DFT results

DFT-r2SCAN gives normal spinel Mg2SnO4 in Fd-3m a Frohlich constant for electrons of 1.36, a conduction-band polaron binding energy of 103 meV, a polaron mass for electrons of 0.40 m_0, a hole Fröhlich coupling constant of 3.76, an E_b (hole polaron) of 293 meV and an effective mass of the hole polaron of 7.2 m_0.

DFT-r2SCAN predicts that Ba3In2WO9 in Immm has a Frohlich constant for electrons of 5.23, a conduction-band polaron binding energy of 337 meV, a hole Fröhlich coupling constant of 4.20, an E_b (hole polaron) of 266 meV and a mean LO phonon frequency ω_LO of 59 meV.

DFT-r2SCAN predicts that δ-Lu6UO12 has a Frohlich constant for electrons of 11.5, a hole Fröhlich coupling constant of 4.93, an E_b (hole polaron) of 336 meV and a mean LO phonon frequency ω_LO of 63 meV.

r2SCAN+rVV10 and r2SCAN predicts that (C4H10N2)(C6H6O2) in P-1 has a Frohlich constant for electrons of 2.61, a conduction-band polaron binding energy of 168 meV, a hole Fröhlich coupling constant of 3.78 and a mean LO phonon frequency ω_LO of 63 meV.

DFT-r2SCAN gives Rb3BiO3 (rubidium bismuth oxide) in P2_13 a Frohlich constant for electrons of 6.21, a hole Fröhlich coupling constant of 18.4 and a mean LO phonon frequency ω_LO of 31 meV.

r2SCAN+rVV10 and r2SCAN predicts that Rb2Te (rubidium telluride) in P6_3/mmc has a Frohlich constant for electrons of 2.58, a conduction-band polaron binding energy of 32 meV, a polaron mass for electrons of 0.42 m_0, a hole Fröhlich coupling constant of 4.03, an E_b (hole polaron) of 52 meV and a mean LO phonon frequency ω_LO of 12 meV.

r2SCAN+rVV10 and r2SCAN gives alpha-La2S3 a Frohlich constant for electrons of 1.24, a conduction-band polaron binding energy of 45 meV, a polaron mass for electrons of 0.61 m_0 and a mean LO phonon frequency ω_LO of 36 meV.

DFT-r2SCAN predicts that BaSbF5 in Pbcm has a Frohlich constant for electrons of 4.26, a conduction-band polaron binding energy of 196 meV, a polaron mass for electrons of 2.1 m_0, a hole Fröhlich coupling constant of 8.11 and a mean LO phonon frequency ω_LO of 43 meV.

DFT-r2SCAN predicts that LiBa2ReN4 in P21/m has a Frohlich constant for electrons of 2.32, a conduction-band polaron binding energy of 92 meV, a polaron mass for electrons of 1.2 m_0, a hole Fröhlich coupling constant of 5.41, an E_b (hole polaron) of 228 meV and a mean LO phonon frequency ω_LO of 39 meV.

DFT-r2SCAN predicts that BiGaO3 (bismuth gallium oxide) in Pmc2_1 has a Frohlich constant for electrons of 1.88, a conduction-band polaron binding energy of 99 meV, a polaron mass for electrons of 0.63 m_0, a hole Fröhlich coupling constant of 3.02, an E_b (hole polaron) of 162 meV and an effective mass of the hole polaron of 2.2 m_0.

DFT-r2SCAN predicts that NaLi2AsO4 in Pmn2_1 has a Frohlich constant for electrons of 2.27, a conduction-band polaron binding energy of 159 meV, a polaron mass for electrons of 0.82 m_0, a hole Fröhlich coupling constant of 6.10 and a mean LO phonon frequency ω_LO of 68 meV.

DFT-r2SCAN gives InF2 (indium fluoride) in C2/c a Frohlich constant for electrons of 3.86, a conduction-band polaron binding energy of 122 meV, a polaron mass for electrons of 1.3 m_0, a hole Fröhlich coupling constant of 5.98 and a mean LO phonon frequency ω_LO of 30 meV.

r2SCAN+rVV10 and r2SCAN gives C12H16K2N12O16Zn in C2/m a Frohlich constant for electrons of 6.30 and a mean LO phonon frequency ω_LO of 52 meV.

DFT-r2SCAN predicts that GaPO3Se in P1 has a Frohlich constant for electrons of 1.49, a conduction-band polaron binding energy of 91 meV, a polaron mass for electrons of 0.62 m_0, a hole Fröhlich coupling constant of 4.44, an E_b (hole polaron) of 284 meV and an effective mass of the hole polaron of 15 m_0.

r2SCAN+rVV10 and r2SCAN predicts that Au2GeS3 in Cmc2_1 has a Frohlich constant for electrons of 0.314, a conduction-band polaron binding energy of 10 meV, a polaron mass for electrons of 0.40 m_0, a hole Fröhlich coupling constant of 0.411, an E_b (hole polaron) of 13 meV and an effective mass of the hole polaron of 0.65 m_0.

DFT-r2SCAN gives BaGeN2 in Cmce a Frohlich constant for electrons of 1.41, a conduction-band polaron binding energy of 65 meV, a polaron mass for electrons of 0.45 m_0, a hole Fröhlich coupling constant of 2.87, an E_b (hole polaron) of 133 meV and an effective mass of the hole polaron of 2.6 m_0.

DFT-r2SCAN predicts that YAlTiO5 (yttrium aluminum titanium oxide) in Pbam has a Frohlich constant for electrons of 3.20, a conduction-band polaron binding energy of 266 meV, a polaron mass for electrons of 3.8 m_0, a hole Fröhlich coupling constant of 6.19 and a mean LO phonon frequency ω_LO of 80 meV.

DFT-r2SCAN gives ZnTiSiO5 in Cc a Frohlich constant for electrons of 3.91, a conduction-band polaron binding energy of 330 meV, a polaron mass for electrons of 6.1 m_0 and a mean LO phonon frequency ω_LO of 80 meV.

r2SCAN+rVV10 and r2SCAN gives CaAg2Te2 (calcium silver telluride) in P-3m1 a Frohlich constant for electrons of 0.514, a conduction-band polaron binding energy of 11 meV, a polaron mass for electrons of 0.17 m_0, a hole Fröhlich coupling constant of 0.872, an E_b (hole polaron) of 18 meV and an effective mass of the hole polaron of 0.55 m_0.

r2SCAN+rVV10 and r2SCAN predicts that InSbS in C2/m has a Frohlich constant for electrons of 0.292, a conduction-band polaron binding energy of 9.3 meV, a polaron mass for electrons of 0.21 m_0, a hole Fröhlich coupling constant of 0.644, an E_b (hole polaron) of 21 meV and an effective mass of the hole polaron of 0.75 m_0.

DFT-r2SCAN gives La2O2(CN2) in P-3m1 a Frohlich constant for electrons of 3.62, a conduction-band polaron binding energy of 232 meV and a mean LO phonon frequency ω_LO of 60 meV.

DFT-r2SCAN predicts that Sr2SeO5 in I4mm has a Frohlich constant for electrons of 4.00, a conduction-band polaron binding energy of 156 meV, a polaron mass for electrons of 1.6 m_0, a hole Fröhlich coupling constant of 8.14 and a mean LO phonon frequency ω_LO of 37 meV.

DFT-r2SCAN predicts that K3B6O10Cl in R3m has a Frohlich constant for electrons of 3.02, a conduction-band polaron binding energy of 176 meV, a polaron mass for electrons of 1.0 m_0, a hole Fröhlich coupling constant of 17.4 and a mean LO phonon frequency ω_LO of 56 meV.

r2SCAN+rVV10 and r2SCAN gives Na3Ca3AlSb4 (sodium calcium aluminum antimonide) in P6_3mc a Frohlich constant for electrons of 0.882, a conduction-band polaron binding energy of 21 meV, a polaron mass for electrons of 0.47 m_0, a hole Fröhlich coupling constant of 0.829, an E_b (hole polaron) of 20 meV and an effective mass of the hole polaron of 0.35 m_0.